DFT results

When KBiHf2Se6 (P4/mmm) is calculated with MACE-MPA-0 (machine-learned potential), the cell volume V is 280.7 Å³, the number of formula units Z is 1 and the volume per atom is 28.07 Å³.